DFT results

DFT-LDA run on RuCuP (F-43m, #216) finished: unit cell volume = 155.3 Å³, number of formula units Z = 4